crystal  space group  functional  electron effective mass [electron masses]
BaLaCuS3  P21/m  PBEsol  0.63